Simulation summary

At the LDA level, the (001) surface plane of Sn4S5 (#87) (d_slab = 8.3 Å) (remark: doubtful: it includes the strain energy of another functional's geometry) shows a surface energy of 0.37 J/m².

According to r2SCAN, the (0001) surface plane of 6H-perovskite Ba3YRu2O9 (top layer a half layer of Y, then 3 O) has a surface energy of 1.46 J/m².

According to r2SCAN, the (10-10) surface plane of Pt3Sn (#194) (d_slab = 9.8 Å) has a surface energy of 1.20 J/m².

At the r2SCAN+rVV10 level, the (01-18) surface plane of Y4As3 (#166) shows a surface energy of 0.90 J/m².

According to r2SCAN, the (101) surface of AlHfTaN4 (P21/c) has a surface energy of 2.03 J/m².

According to r2SCAN+rVV10, the (110) surface of NaAc3GeTe3 (Pm-3m) has a surface energy of 0.74 J/m².

According to r2SCAN, the (10-1) surface plane of Cs3HgInTeS3 (#14) has a surface energy of 0.14 J/m².

According to r2SCAN, the (100) surface plane of Fe5CoGe6 (#10) (top layer a half layer of Fe, then FeGe3) has a surface energy of 1.49 J/m².

According to r2SCAN, the (11-26) surface of Ca3Pd2 (R-3) (ending in Ca (out of Ca3Pd) over Ca2Pd (out of Ca3Pd) and Ca3Pd4) has a surface energy of 0.80 J/m².

According to r2SCAN, the (10-11) surface plane of Sc8CO3N3 (#166) (top layer a half layer of O2N, then 4 Sc) has a surface energy of 2.19 J/m².

At the r2SCAN level, the (110) surface of CaRhP (P213) shows a surface energy of 1.22 J/m².

According to PET-OMAD-S (machine-learned potential), the (110) surface plane of Ir3Rh2 (#139) (d_slab = 3.8 Å) has a surface energy of 2.84 J/m².